With PBE, we obtain for B2 TiRu (space group Pm-3m, no. 221) a cell volume V (Z = 1) of 29.20 Å³ and a volume per atom of 14.60 Å³.

With r²SCAN+rVV10, we obtain for yttrium bismuth telluride (Y2Bi2Te3) (space group R-3m, no. 166) a volume of the unit cell (hexagonal axes, 21 atoms) of 733.7 Å³.

With PBE, we obtain for Pd4GeSi (space group P-6m2) a unit cell volume of 89.30 Å³, a number of formula units Z of 1 and a volume per atom of 14.88 Å³.

With PBE, we obtain for hafnium zirconium nitride (HfZr3N4) (space group Cmmm, no. 65) a cell volume of 192.6 Å³, a number of formula units Z of 2 and a volume per atom of 12.04 Å³.

With rMS-RPBEl, we obtain for vanadium aluminum oxide (VAlO2) (space group R-3m, no. 166) (remark: doubtful: the cells may be in different spin or electronic states, so their differences needn't come from the stated change) a conventional cell volume (hexagonal axes, 12 atoms) of 127.3 Å³.

Calculations on double perovskite Ca3WO6 with PBE yield a conventional cell volume of 263.0 Å³ and a number of atoms in the cell of 20.

Calculations on gallium aluminum phosphide (GaAlP2) (space group P3m1, no. 156) with GFN1-xTB (tight binding) yield a volume of the conventional unit cell of 87.70 Å³ and a number of formula units Z of 1.

With r²SCAN, we obtain for titanium aluminum germanide (TiAl2Ge) (space group I-4m2, no. 119) a unit cell volume (Z = 2) of 122.6 Å³.

With PBE, we obtain for Sr2GeO4 (space group Fddd, no. 70) a unit-cell volume (Z = 8) of 924.6 Å³.

Calculations on lanthanum titanium gold oxide (La2TiAu4O2) (space group P2_1/m, no. 11) with r²SCAN yield a volume of the unit cell (Z = 2) of 343.3 Å³ and a volume per atom of 19.07 Å³.

Calculations on BaNi2Si2 (space group C2/m) with MACE-MPA-0 (machine-learned potential) yield a volume of the conventional unit cell (10 atoms) of 201.8 Å³.

Calculations on Se2O (space group C2, no. 5) with optPBE-vdW (remark: doubtful: it relaxed to a cell whose proportions differ from the given one's by over 8%) yield a conventional cell volume (Z = 2) of 125.2 Å³.